[DFT (r2SCAN)] Sr₃Ag₃Ga₈ [Immm]: mean Bader basin volume V_Bader of Sr = 18.4 Å^3, mean Bader basin volume V_Bader of Ag = 22.2 Å^3, mean Bader basin volume V_Bader of Ga = 21.3 Å^3
[MACE-MPA-0 (machine-learned potential)] InAl4PAs4 [Imm2]: Voigt–Reuss–Hill shear modulus = 33.35 GPa, Young's modulus (Voigt–Reuss–Hill average) = 87.57 GPa, Voigt-Reuss-Hill Poisson ratio ν_VRH = 0.313, calculated Vickers hardness (empirical relation) = 5.036 GPa, speed of sound (longitudinal, polycrystalline) = 5.641 km/s, transverse acoustic velocity vT in polycrystalline form = 2.944 km/s
[DFT (r2SCAN)] U₄Al₇Si₅ [I4/mmm]: energy width ΔE of the hyperbolic window = 0.00 eV, average imaginary part of the interband relative permittivity (800–2500 nm) = 52
[r2SCAN+U] LiTiSi₂O₆ pyroxene: local magnetic moment on Ti = 0.71 μ_B
[DFT (r2SCAN)] TlPt(SO₄)₂ [C2/m]: sulfur 3p occupation number per atom = 1.2, occupied S 3p band center relative to the valence band maximum = -7.14 eV, oxygen 2p occupation number per atom = 4.8, occupied O 2p band center relative to the valence band maximum = -4.07 eV
[DFT (r2SCAN)] HfZr₂Ni₂Pd₂As₄ [Pm]: plasma energy = 1.05 eV, Fermi-surface rms average of vF = 2.58 ×10⁵ m/s, ρ0 × λ = 125 ×10⁻¹⁶ Ω m², lowest Drude plasma frequency = 0.87 eV, maximum plasma frequency = 1.19 eV, ρλ product along the best axis = 101 ×10⁻¹⁶ Ω m²
[PET-MAD-S 1.6 (machine-learned potential)] Ga₃AlN₃As [Pm] (remark: without LO-TO splitting): maximum zone-center phonon frequency (no LO-TO splitting) = 650 1/cm
[DFT (r2SCAN)] ScRh₂Al [Fm3̄m]: small-sphere absorption in water over the 400–700 nm range = 18 μm²/μm³, small-sphere absorption in water over the 700–1350 nm range = 4.9 μm²/μm³
[PET-OMat-S (machine-learned potential)] Y₂AgZn₄Ga₃ [P4̄m2]: elastic constant C44 = 38.34 GPa, Voigt-Reuss-Hill Poisson ratio ν_VRH = 0.317, speed of sound (longitudinal, polycrystalline) = 4.167 km/s, transverse acoustic velocity vT in polycrystalline form = 2.158 km/s, Debye temperature (elastic) = 270.4 K
[PET-MAD-S 1.6 (machine-learned potential)] NaCaAt₃ [P6₃/mmc]: lowest q = 0 optical phonon frequency ν_opt (minus sign if imaginary) = -80.43 1/cm
[DFT-PBEsol] BaCu₂O₂ [I4₁/amd] (remark: doubtful): total (electronic + ionic) dielectric constant = 16.5
[r2SCAN + SOC] diamond-cubic germanium, electrons in the conduction band (remark: The undoped crystal's own electrons and holes change the coefficient by 10 μV/K or more up to 10¹⁸ per cm³ at 600 K and up to 10¹⁹ at 900 K, and the second set's often at heavier doping and lower temperature too. Those values hang on the gap, and on giving electrons and holes the same relaxation time. r2SCAN usually makes a gap too narrow. HSE06 gives these bands a gap of 0.69 eV): thermopower at 900 K for a doping level of 1e+18 cm⁻³ = -181 uV/K, thermopower at 900 K for a doping level of 1e+19 cm⁻³ = -282 uV/K, thermopower at 900 K for a doping level of 1e+20 cm⁻³ = -188 uV/K, thermopower at 900 K for a doping level of 1e+21 cm⁻³ = -88 uV/K
[DFT (r2SCAN)] NaTmO₂ [R3̄m]: average volume per atom = 13.2 Å^3/atom
[r2SCAN+U+rVV10] Mn(H₂PO₄)₂·4H₂O [P1̄]: distance to the convex hull = 0.0 meV atom⁻¹, density = 2.24 g cm⁻³
[anisotropic Eliashberg theory in r2SCAN] Ba₆O₅ [P4/mmm], spin-orbit: if heavy: anisotropic Eliashberg Tc (r2SCAN, with any spin-orbit correction) = 0.5 K
[full matrix elements in PBEsol, on HSE06's bands] CdBe₅Se₆ [R3]: hole mobility calculated with full matrix elements = 140 cm2/V·s